r2SCAN gives Li2CaZn5Fe2O10 (P1) a conventional cell volume of 238.8 Å³ and a number of atoms in the cell of 20.
r2SCAN predicts that NaRu(PO4)2 (R-3, rhombohedral) has a conventional cell volume (hexagonal axes) of 455.4 Å³, a number of formula units Z of 3 and a volume per atom of 12.65 Å³.
r2SCAN gives ZrN (P63/mmc, hexagonal) a conventional cell volume of 48.22 Å³ and a number of formula units Z of 2.
r²SCAN+D3 predicts that CdHfTeO6 (R3, rhombohedral) has a conventional cell volume (hexagonal axes, 27 atoms) of 344.0 Å³.
r2SCAN predicts that Li2GeF6 (P-31m, trigonal) has a conventional cell volume of 86.59 Å³ and a number of atoms in the cell of 9.
PET-MAD-S 1.6 (machine-learned potential) gives CaTaIr (P4/nmm, tetragonal) a conventional cell volume of 141.7 Å³, a number of formula units Z of 2 and a volume per atom of 23.61 Å³.
r²SCAN+U gives Rb2Ni2PoO6 (C2/m) a conventional cell volume of 333.1 Å³ and a number of formula units Z of 2.
LDA predicts that WMoTe4 (Pmmn, orthorhombic) has a conventional cell volume of 293.0 Å³, a number of atoms in the cell of 12 and a volume per atom of 24.42 Å³.
PET-OMAD-S (machine-learned potential) gives chernovite-(Y) (YAsO4) a conventional cell volume (Z = 4) of 316.8 Å³.
MACE-MPA-0 (machine-learned potential) predicts that Ti3Ga5 (Pmmm, orthorhombic) has a conventional cell volume (Z = 1) of 126.5 Å³.
PET-OMAD-S (machine-learned potential) predicts that Cu2HgSiSe4 (Pmn21, orthorhombic) has a conventional cell volume of 352.4 Å³, a number of atoms in the cell of 16 and a volume per atom of 22.02 Å³.
r2SCAN predicts that Ca3P2 (P-3m1, trigonal) has a conventional cell volume (Z = 1) of 132.6 Å³.
r2SCAN gives BiBO3 (P21/c, monoclinic) a conventional cell volume of 262.6 Å³ and a number of formula units Z of 4.
PET-MAD-S 1.6 (machine-learned potential) predicts that Ca2SSe (P-6m2, hexagonal) has a conventional cell volume of 120.3 Å³ and a number of formula units Z of 1.
MACE-MPA-0 (machine-learned potential) gives GaAl6NAs6 (Cm) a conventional cell volume of 594.9 Å³ and a number of formula units Z of 2.
MS2 gives β-LiAl (Fd-3m, cubic) a conventional cell volume of 251.7 Å³ and a number of formula units Z of 8.
r2SCAN predicts that SrEuCmNbO6 (P-1, triclinic) has a conventional cell volume of 289.8 Å³ and a number of atoms in the cell of 20.
PBE+D3(BJ) predicts that NbSSe (Cm, monoclinic) has a conventional cell volume of 480.3 Å³ and a number of formula units Z of 8.
PBE gives LaRh2InSn (I4mm) a conventional cell volume of 230.0 Å³ and a number of formula units Z of 2.
EAM (force field) predicts that Ni6AgCu (C2/m, monoclinic) has a conventional cell volume (Z = 2) of 191.5 Å³ and a volume per atom of 11.97 Å³.
r2SCAN predicts that MgZrNi (P4/mbm, tetragonal) has a conventional cell volume of 210.5 Å³ and a number of formula units Z of 4.
r2SCAN gives MnFePd3Ni3 (C2/m, monoclinic) a conventional cell volume of 206.5 Å³, a number of formula units Z of 2 and a volume per atom of 12.91 Å³.
rigid-ion Morse (force field) gives Sc2MnZrO6 (R3, rhombohedral) a conventional cell volume (hexagonal axes) of 364.1 Å³ and a number of atoms in the cell of 30.
HSE06+D3 gives Mg5GeS6 (P-3m1, trigonal) a conventional cell volume (12 atoms) of 206.3 Å³ and a volume per atom of 17.19 Å³.
PET-OMat-S (machine-learned potential) predicts that Pr3InN (Pm-3m) has a conventional cell volume (5 atoms) of 131.5 Å³.
PET-OMat-S (machine-learned potential) gives K2RuCl4Br2 (I4/mmm, tetragonal) a conventional cell volume (Z = 2) of 524.3 Å³.
PBE predicts that Zn4TeO3 (P-43m, cubic) has a conventional cell volume (Z = 1) of 125.7 Å³ and a volume per atom of 15.71 Å³.
r²SCAN+rVV10 predicts that ScW5 (C2/m, monoclinic) has a conventional cell volume of 195.9 Å³, a number of atoms in the cell of 12 and a volume per atom of 16.32 Å³.
PBEsol predicts that CuAl4 (C2/m) has a conventional cell volume of 150.6 Å³ and a number of atoms in the cell of 10.
PBEsol+D3 predicts that LiCuGa2Se4 (I-42m, tetragonal) has a conventional cell volume of 347.9 Å³ and a number of atoms in the cell of 16.
PBEsol predicts that CrNi2S4 (Fd-3m) has a conventional cell volume (56 atoms) of 820.5 Å³.
PBE gives Si2N2O (Cmc21) a conventional cell volume (Z = 4) of 245.6 Å³.